At the DFT-r2SCAN level, trigonal TlBiCr2O8 (P-3, no. 147) shows a VB1–VB2 splitting of 0.62 eV. At the rev-vdW-DF2 level, Bi3Te2Se (P-3m1) shows a crystal density of 8.00 g cm⁻³, a ΔE vs. competing phases of 1 meV/atom and a D(E_F) of 0.04 per eV per atom. At the DFT-PBEsol level, tetragonal perovskite strontium tin oxide shows a median ħω of optical transitions of 8.492 eV. According to r2SCAN with spin-orbit coupling in second variation, orthorhombic tricobalt carbide (Co3C) (Pnma, no. 62) has a r2SCAN m_orb at the site with the largest local moment of 0.041 μB. According to r2SCAN+rVV10, tetragonal InSn2Se4 (I-42d, no. 122) has a F_vib(50 K) of 19 meV/atom, a F_vib(100 K) of 11 meV/atom, a F_vib(200 K) of -18 meV/atom, a F_vib(298 K) of -59 meV/atom, a F_vib(600 K) of -230 meV/atom and a F_vib(1000 K) of -515 meV/atom. According to DFT-PBEsol, CaTeF6 (C2/m) has a median ħω of optical transitions of 8.549 eV. According to DFT-r2SCAN, tetragonal Y5Cu4Au (P4/mmm, no. 123) has a C_abs/V of a small sphere in water (400–700 nm) of 30 μm²/μm³ and a C_abs/V of a small sphere in water (700–1350 nm) of 6.0 μm²/μm³. According to DFT-r2SCAN, a (100)-oriented surface of tetragonal Ca2CuFeO3Se (P4/nmm, no. 129) (5.7 Å thick layer) has a net magnetization of 0.6 Bohr magnetons per atom. According to DFT-PBEsol, cubic stannic sulfide (SnS2) (Fd-3m, no. 227) (shear strain of +3.6% between the [001] and [110] directions) (remark: doubtful) has a static relative permittivity of 14. When unstrained SnS2 (P-3m1) is measured, the static permittivity is 17.8 (in the basal plane, infrared reflectivity). At the DFT-r2SCAN level, hexagonal TiBi (P63/mmc, no. 194) shows a Re ε_r at 633 nm wavelength of 8.8 and an ε_2 at 633 nm of 18. According to DFT-r2SCAN, rhombohedral Mg4SnGe (R-3m, no. 166) (T/K = 600) has a 50% quantile of the κ_L-weighted phonon frequency distribution for a 100 nm grain size of 78 cm^-1 and a 90% quantile of the κ_L-weighted phonon frequency distribution for a 100 nm grain size of 210 cm^-1. At the r2SCAN+U level, Cr2P2O7 (C2/m) shows a convex hull distance ΔE_hull of 45 meV/atom and a crystal density of 3.58 g cm⁻³. At the r2SCAN+rVV10 with HSE06 band edges level, MoSi2N4 on GeS (remark: this method failed a lab check: barrier for holes) shows a valence band offset of GeS with respect to MoSi2N4 of 0.515 eV. At the DFT-PBEsol level, palladium on the silver site in hexagonal SrAg3Al2 (P6/mmm, no. 191) (sublattice concentration 1/18) shows an average DOS within approximately ±0.4 eV of the Fermi level of 0.455 states/eV per atom. According to DFT-PBEsol, CsK3Ag4F12 (P422) has an E_form of -1.9 eV per atom. According to r2SCAN+rVV10, Fd-3m MgCu2(111) on P-3m1 CaMg2As2(0001) has a shortest interfacial contact distance of 2.52 Å and a potential step due to the interface dipole of 1.64 eV. According to DFT-HSE06, monoclinic BaAg2SiSeS3 (Cm, no. 8) has a mean nearest-neighbour (NN) separation for selenium of 2.279 Å and a mean nearest-neighbour (NN) separation for sulfur of 2.126 Å. At the r2SCAN+rVV10 level, KLa3Te4 (I4/mmm) shows a calculated bandgap energy of 0.0 eV. At the r2SCAN+rVV10 level, a (102)-oriented surface of tetragonal KSn2Br5 (I4/mcm, no. 140) (terminated by Sn over Br) shows a specific surface energy of 0.2 J/m^2. At the r2SCAN+U level, triclinic MgFeV(P2O7)2 (P1, no. 1) shows a θ_CW of -11 K. According to r2SCAN+U+rVV10, murdochite-type Mg6MnO8 has a modulus of rigidity (G) of 117 GPa and a Young's modulus E of 280 GPa. At the r2SCAN+U level, tetragonal Mn2ZrGe4O12 (P4/nbm, no. 125) (T/K = 600) shows a cubic anharmonicity of the forces at classical thermal amplitudes as a percentage of the harmonic term of 20, a Γ_4ph as a percentage of Γ_total for heat-carrying phonons of 11 and a percentage contribution of tunneling to thermal conductivity of 35. At the DFT-HSE06 level, triclinic Ge2S3Br2 (P-1, no. 2) shows a calculated bandgap energy of 3.6 eV. According to Boltzmann equation in PET-MAD, on a structure that the potential relaxed and DFT didn't, tetragonal oxovanadium(V) phosphate (VPO5) (P4/n, no. 85) (temperature: 300) has an orientationally averaged κ_ph at T = 300 K from the BTE with MLIP force constants of 8.13 W m⁻¹ K⁻¹, a lattice contribution to the thermal conductivity at 300 K, maximum over all directions (Boltzmann transport, machine-learnt potential) of 10.92 W m⁻¹ K⁻¹, a smallest principal value of the MLIP-based BTE lattice thermal conductivity tensor at 300 K of 2.55 W m⁻¹ K⁻¹, a highest-to-lowest directional ratio of lattice thermal conductivity κ_l at 300 K obtained by solving the BTE with a machine learning potential (MLP) of 4.28, a direction-averaged LTC in the isotopically pure limit at 300 K (MLP-based phonon BTE) of 8.14 W m⁻¹ K⁻¹ and an average phonon linewidth-to-frequency ratio at 300 K from the Boltzmann transport equation with a machine-learned interatomic potential of 1.86 %. According to DFT-PBEsol, tetragonal Ag4Au2TaNbS8 (P-4m2, no. 115) (-1% (001) biaxial strain) (remark: without LO-TO splitting) has a highest Γ-point phonon frequency of 388 cm^-1. According to r2SCAN+rVV10, monoclinic Ag2Au3S3 (C2, no. 5) has an avg. Im ε_inter for λ from 800 to 2500 nm of 4.6. According to r2SCAN+D4, Mg6Se5S (P-62m) has a mean clamped-ion dielectric constant of 5.665, a polarization-averaged long-wavelength refractive index of 2.380 and an optical anisotropy Δn (n_e − n_o) of -0.002. According to r2SCAN+rVV10, the ZnSe (111)A (F-43m)/La2O2Te (101) (I4/mmm) interface, fit 3 has an ideal work of separation (W_sep) of 0.852 J/m^2, a shortest interfacial contact distance of 1.99 Å and a potential step due to the interface dipole of 2.14 eV. According to DFT (LDA), hexagonal lanthanum sesquioxide has a lowest Γ-point phonon frequency excluding acoustic modes (imaginary reported as negative) of 108.1 cm^-1, a mean clamped-ion dielectric constant of 4.901, a polarization-averaged long-wavelength refractive index of 2.214 and an optical anisotropy Δn (n_e − n_o) of -0.009. Measurements on it find an electronic permittivity of 4 (refractive index squared) and a refractive index of 2.03 (at 589 nm, only one index listed). At the DFT-r2SCAN level, Ba2CaPt (Pnna) shows a per-atom electron population of the occupied Ba(5p) states of 6.0, an E_F-referenced center of mass of the occupied Ba 5p partial DOS of -14.38 eV, a per-atom electron population of the occupied Pt(5d) states of 9.5 and an E_F-referenced center of mass of the occupied Pt 5d partial DOS of -3.16 eV. According to DFT (LDA), hexagonal TiSiC2 (P63mc, no. 186) has an E_form of -0.1 eV per atom. At the DFT-r2SCAN level, hexagonal Zr2GeTe (P63/mmc, no. 194) shows a modulus of rigidity (G) of 57 GPa and a Young's modulus E of 145 GPa.